NbO8ScSi2 (I-4m2, no. 119) by r2SCAN -> vibrational free energy (50 K) 90 meV/atom, vibrational free energy (100 K) 90 meV/atom, vibrational free energy (200 K) 84 meV/atom, vibrational free energy (298 K) 73 meV/atom, vibrational free energy (600 K) 8 meV/atom, vibrational free energy (1000 K) -130 meV/atom
Ba6O18Sc2W3 (R-3m, no. 166) by r2SCAN -> vibrational free energy (50 K) 58 meV/atom, vibrational free energy (100 K) 56 meV/atom, vibrational free energy (200 K) 44 meV/atom, vibrational free energy (298 K) 24 meV/atom, vibrational free energy (600 K) -75 meV/atom, vibrational free energy (1000 K) -263 meV/atom
O2RbTl (R-3m, no. 166) by r2SCAN -> vibrational free energy (50 K) 38 meV/atom, vibrational free energy (100 K) 35 meV/atom, vibrational free energy (200 K) 17 meV/atom, vibrational free energy (298 K) -11 meV/atom, vibrational free energy (600 K) -137 meV/atom, vibrational free energy (1000 K) -363 meV/atom
Ba3BrInSe4 (I4/mcm, no. 140) by r2SCAN+rVV10 -> vibrational free energy (50 K) 18 meV/atom, vibrational free energy (100 K) 10 meV/atom, vibrational free energy (200 K) -21 meV/atom, vibrational free energy (298 K) -63 meV/atom, vibrational free energy (600 K) -238 meV/atom, vibrational free energy (1000 K) -529 meV/atom
HNaO4SiZn (P212121, no. 19) by r2SCAN -> vibrational free energy (50 K) 104 meV/atom, vibrational free energy (100 K) 103 meV/atom, vibrational free energy (200 K) 94 meV/atom, vibrational free energy (298 K) 79 meV/atom, vibrational free energy (600 K) 1 meV/atom, vibrational free energy (1000 K) -151 meV/atom
stannite-type CdCu2GeTe4 by r2SCAN+rVV10 -> vibrational free energy (50 K) 22 meV/atom, vibrational free energy (100 K) 15 meV/atom, vibrational free energy (200 K) -12 meV/atom, vibrational free energy (298 K) -50 meV/atom, vibrational free energy (600 K) -212 meV/atom, vibrational free energy (1000 K) -486 meV/atom
Al2CaP2 (P63/mmc, no. 194) by r2SCAN -> vibrational free energy (50 K) 47 meV/atom, vibrational free energy (100 K) 46 meV/atom, vibrational free energy (200 K) 35 meV/atom, vibrational free energy (298 K) 14 meV/atom, vibrational free energy (600 K) -88 meV/atom, vibrational free energy (1000 K) -282 meV/atom
NiSi3Sr (I4mm, no. 107) by r2SCAN -> vibrational free energy (50 K) 41 meV/atom, vibrational free energy (100 K) 39 meV/atom, vibrational free energy (200 K) 26 meV/atom, vibrational free energy (298 K) 3 meV/atom, vibrational free energy (600 K) -109 meV/atom, vibrational free energy (1000 K) -316 meV/atom